Simulation summary

orthorhombic TaCuK₂Se₄ in Fddd, orthorhombic; r²SCANh; total magnetic moment 0.00 μB/formula unit
rhombohedral TaZr₃Sc₃N₈ in R3̄m, rhombohedral; r2SCAN; total magnetic moment 0.00 μB/formula unit
orthorhombic MoTi in Imma, orthorhombic; r2SCAN; total magnetic moment 0.00 μB/formula unit
orthorhombic Ag₃I₂Cl in Cmcm, orthorhombic; r²SCAN+rVV10; total magnetic moment 0.00 μB/formula unit
monoclinic CuAg₂AsS₄ in Pc, monoclinic; r²SCAN+rVV10; total magnetic moment 0.00 μB/formula unit
rhombohedral MnSiTe₃ in R3̄, rhombohedral; r²SCAN+rVV10; total magnetic moment 4.0 μB/formula unit
orthorhombic AuYSCl₂ in Pnma, orthorhombic; r2SCAN; total magnetic moment 0.00 μB/formula unit
tetragonal Mn₂C in I4/mcm, tetragonal; r2SCAN (remark: another spin order may be lower); total magnetic moment 5.13 μB/formula unit